Lu2WMoN6 (Pc)
functional: r2SCAN+rVV10
net magnetic moment μ: 0.00 μ_B/atom

Sr3Ti2Nb2O12 (R3)
functional: r2SCAN
net magnetic moment μ: 0.00 μ_B/atom

NaMnIO6 (P312, no. 149)
functional: r2SCAN+U
remark: the magnetic order is undecided
net magnetic moment μ: 0.33 μ_B/atom

thulium oxysulfide (Tm2O2S) (P-3m1, no. 164)
functional: PBE
remark: 4f moments left out
net magnetic moment μ: 0.00 μ_B/atom

Li8V9O12(AsO4)7 (Pm, no. 6)
functional: r2SCAN+U
remark: the magnetic order is undecided
net magnetic moment μ: 0.03 μ_B/atom

LaAc3Fe4O12 (P4_2/nmc, no. 137)
functional: r2SCAN+U
net magnetic moment μ: 0.00 μ_B/atom

Li3Th(CN2)3(N3) (R-3m, no. 166)
functional: r2SCAN
net magnetic moment μ: 0.00 μ_B/atom

CuSi5P2 (P-4m2, no. 115)
functional: r2SCAN
net magnetic moment μ: 0.00 μ_B/atom

YPd2Tl (Fm-3m, no. 225)
functional: r2SCAN
net magnetic moment μ: 0.00 μ_B/atom

RbBiV2O6 (P4/mmm, no. 123)
functional: r2SCAN+U
net magnetic moment μ: 0.00 μ_B/atom

La5NiPb2 (I4/mcm)
functional: r2SCAN
net magnetic moment μ: 0.08 μ_B/atom

Al3CrO6 (R-3c)
functional: r2SCAN+U
net magnetic moment μ: 0.00 μ_B/atom

tin monosulfide (SnS) (Ama2, no. 40)
functional: vdW-DF3-opt2
net magnetic moment μ: 0.00 μ_B/atom

Li7Mg4N5 (R3m)
functional: r2SCAN
net magnetic moment μ: 0.00 μ_B/atom

Ca2ZnWO6 (P21/c)
functional: r2SCAN
net magnetic moment μ: 0.00 μ_B/atom

CaYPt2P2 (P-6m2)
functional: r2SCAN+rVV10
net magnetic moment μ: 0.00 μ_B/atom

Zn3V2O8 (Cmce)
functional: r2SCAN
net magnetic moment μ: 0.00 μ_B/atom

xenotime-type lutetium arsenate
functional: r2SCAN
net magnetic moment μ: 0.00 μ_B/atom

KSb3Te2 (P-3m1, no. 164)
functional: r2SCAN
net magnetic moment μ: 0.00 μ_B/atom

Tl2MgCl4 (Pbam, no. 55)
functional: r2SCAN
net magnetic moment μ: 0.00 μ_B/atom

NaScO2 (Fddd)
functional: r2SCAN
net magnetic moment μ: 0.00 μ_B/atom

KTlWO4 (P-1, no. 2)
functional: r2SCAN+rVV10
net magnetic moment μ: 0.00 μ_B/atom

CsMgScF6 (F-43m)
functional: r2SCAN
net magnetic moment μ: 0.00 μ_B/atom

Y5Fe2O12 (C2/m)
functional: r2SCAN+U
net magnetic moment μ: 0.37 μ_B/atom

Hf9Re2Al3 (P6_3/mmc, no. 194)
functional: r2SCAN
net magnetic moment μ: 0.00 μ_B/atom

Ra2BiTaO6 (R-3)
functional: r2SCAN
net magnetic moment μ: 0.00 μ_B/atom

Na2NiPdF6 (P2_1/c, no. 14)
functional: PBE
net magnetic moment μ: 0.00 μ_B/atom

cadmium sulfite (CdSO3) (Pnma, no. 62)
functional: r2SCAN
net magnetic moment μ: 0.00 μ_B/atom

rhombohedral RbGeI3 (R3m)
functional: r2SCAN+rVV10
net magnetic moment μ: 0.00 μ_B/atom

Ti7Nb9 (P-43m)
functional: r2SCAN
net magnetic moment μ: 0.47 μ_B/atom

Ac2Ni2O5 (P4/mmm)
functional: r2SCAN+U
net magnetic moment μ: 0.00 μ_B/atom

rubidium germanium bromide (RbGeBr3) (I4/mcm, no. 140)
functional: r2SCAN+rVV10
net magnetic moment μ: 0.00 μ_B/atom